First-principles data

r²SCAN with HSE06 band edges predicts that the AlN(101̄0)/Ta interface (remark: this method failed its lab check) has a barrier height Φ_Bn of 2.46 eV and a barrier height Φ_Bp of 3.15 eV.
r²SCAN+rVV10 with HSE06 band edges gives Nb₃Ge(100) (Pm3̄n) deposited on ZrO₂(001) (P4₂/nmc) (remark: this method failed a lab check: a barrier's change between two metals on one substrate) a barrier height Φ_Bn of 0.969 eV and a barrier height Φ_Bp of 4.72 eV.
r²SCAN+rVV10 with HSE06 band edges gives ScRh₃(100) (Pm3̄m) deposited on RbF(100) (Fm3̄m) (remark: this method failed a lab check: a barrier's change between two metals on one substrate) a barrier height Φ_Bn of 0.725 eV and a barrier height Φ_Bp of 7.02 eV.
r²SCAN with HSE06 band edges gives the Si(111)/α-FeSi₂ interface, with interfacial P (remark: this method failed its lab check) a barrier height Φ_Bn of 0.52 eV and a barrier height Φ_Bp of 0.60 eV.
r²SCAN+rVV10 with HSE06 band edges gives monolayer PtSe2 on TaC(100) (remark: this method failed a lab check: a barrier's change between two contacts, against spectra) a barrier height Φ_Bn of 0.585 eV and a barrier height Φ_Bp of 1.156 eV.
r²SCAN with HSE06 band edges gives the diamond(001)/RuZn₃ interface (remark: this method failed its lab check) a barrier height Φ_Bn of 4.89 eV and a barrier height Φ_Bp of 0.40 eV.
r²SCAN with hybrid band edges gives amorphous TiO2 on GaSb (remark: a learned potential made the glass; this method failed its lab check) a ΔE_c (insulator relative to the semiconductor) of 0.767 eV and a ΔE_v (hole barrier) of 3.377 eV.
r²SCAN+rVV10 with HSE06 band edges predicts that YNi₂(111) (Fd3̄m) deposited on Zn₂SiO₄(213̄1) (R3̄) (remark: this method failed a lab check: a barrier's change between two metals on one substrate) has a barrier height Φ_Bn of 0.79 eV and a barrier height Φ_Bp of 4.06 eV.
r²SCAN with HSE06 band edges gives VPd2 on SiGe(110) (remark: this method failed its lab check) a barrier height Φ_Bn of 0.77 eV and a barrier height Φ_Bp of 0.26 eV.
r²SCAN+rVV10 with HSE06 band edges predicts that Th(111) (Fm3̄m) deposited on MoTe₂(0001) (P6₃/mmc) (remark: this method failed a lab check: a barrier's change between two metals on one substrate) has a barrier height Φ_Bn of 0.26 eV and a barrier height Φ_Bp of 0.95 eV.
r²SCAN+rVV10 with HSE06 band edges gives Nb₂O₅(110) with an Os(0001) overlayer a barrier height Φ_Bn of 1.29 eV.
r²SCAN with HSE06 band edges gives Hf3Si2 on Si(001), with segregated Al (remark: this method failed its lab check) a barrier height Φ_Bn of 0.27 eV and a barrier height Φ_Bp of 0.85 eV.
r²SCAN with HSE06 band edges predicts that the H-terminated diamond(110)/Ni₂Si interface (remark: this method failed its lab check) has a barrier height Φ_Bn of 4.89 eV and a barrier height Φ_Bp of 0.41 eV.
r²SCAN with HSE06 band edges gives the 3C-SiC(110)/Hf₅Ga₃ interface (remark: this method failed its lab check) a barrier height Φ_Bn of 0.42 eV and a barrier height Φ_Bp of 1.80 eV.
r²SCAN+rVV10 with HSE06 band edges gives CuPd(110) on NaTaO3(001) (orthorhombic perovskite structure) a barrier height Φ_Bn of 0.586 eV.
r²SCAN with HSE06 band edges predicts that Zr on InAs(001) (remark: this method failed a lab check: a barrier's change between two contacts on one III–V crystal; this method failed a lab check: a barrier's change between two nitrides or other such compounds on Si or Ge) has a barrier height Φ_Bn of -0.43 eV and a barrier height Φ_Bp of 0.68 eV.